First-principles data

intermetallic Ru5Ni (P-3m1) was studied in DFT (PBEsol), where its conventional cell volume equals 155.1 Å³ and its number of formula units Z equals 2.

Within PET-OMAD-S (machine-learned potential), bismuth arsenate (P-4m2) is found to have a conventional cell volume of 75.24 Å³ and a number of atoms in the cell of 6.